Computed values

Task: estimate the HSE result for orthorhombic MgSiN2 [#33].
Answer: unit-cell volume 169.1 Å³, number of formula units Z 4 and volume per atom 10.57 Å³

Task: estimate the r²SCAN result for RbMgI3 [#221].
Answer: unit-cell volume (5 atoms) 198.6 Å³ and volume per atom 39.72 Å³

Task: estimate the rigid-ion Morse (force field) result for Ruddlesden–Popper Ba3Zr2O7.
Answer: unit-cell volume (24 atoms) 386.5 Å³

Task: estimate the GGA-PBE result for Pd3Cd4 [#12].
Answer: unit-cell volume 295.7 Å³, number of formula units Z 2 and volume per atom 21.12 Å³

Q: What does r2SCAN+U give for NiOsO4 [#109]?
A: The unit-cell volume (Z = 4) is 250.6 Å³.

Q: What does PET-OMat-S (machine-learned potential) give for ScAlN2 [#160]?
A: The unit-cell volume (hexagonal axes) is 151.9 Å³ and the number of formula units Z is 3.

Q: What does optB88-vdW give for In4N2PAs [#121]?
A: The unit-cell volume is 341.8 Å³ and the number of atoms in the cell is 16.

Task: estimate the MACE-MPA-0 (machine-learned potential) result for Pd3Zn [#221].
Answer: unit-cell volume 60.48 Å³ and number of atoms in the cell 4

Task: estimate the GGA-PBEsol result for AlWN3 [#40].
Answer: unit-cell volume 263.4 Å³ and number of formula units Z 4

Task: estimate the GGA-PBEsol result for SrCaMgAsP [#36].
Answer: unit-cell volume 497.1 Å³, number of atoms in the cell 20 and volume per atom 24.85 Å³

Q: What does r2SCAN+rVV10 give for KAs2BrCl6 [#63]?
A: The unit-cell volume is 1281 Å³ and the number of atoms in the cell is 40.

Task: estimate the optB86b-vdW result for Ba2AuO2F [#166].
Answer: unit-cell volume (hexagonal axes, 18 atoms) 397.1 Å³

Task: estimate the optB88-vdW result for MnZnO2 [Pmc21].
Answer: unit-cell volume 102.8 Å³ and number of formula units Z 2

Task: estimate the r2SCAN+rVV10 result for Sr6Ca2As2Te5 [#166].
Answer: unit-cell volume (hexagonal axes) 1567 Å³, number of formula units Z 3 and volume per atom 34.82 Å³

Task: estimate the PET-OMat-S (machine-learned potential) result for NaLaPt10 [#191].
Answer: unit-cell volume 224.1 Å³, number of formula units Z 1 and volume per atom 18.68 Å³

Q: What does r²SCAN give for ZrTi6C2N5 [Cm]?
A: The unit-cell volume (Z = 2) is 283.9 Å³ and the volume per atom is 10.14 Å³.